First-principles data

* hexagonal Ti3GeN2 (P63/mmc), isolated P impurity: DFT (r2SCAN) enthalpy of solution of P substituting for N 1.13 eV, E_sol(P_N) at the solubility limit 2.36 eV, volume change per P atom substituting for N 13.4 Å^3